CoGa3GeY (I4mm, #107) was studied in r2SCAN with the coupling to phonons, where its γ (r2SCAN) equals 4.86 mJ/(mol K²).
CdCu5Se4Sn2Te4 (P-42m, #111) was studied in r2SCAN with the coupling to phonons, where its γ (r2SCAN) equals 13.35 mJ/(mol K²).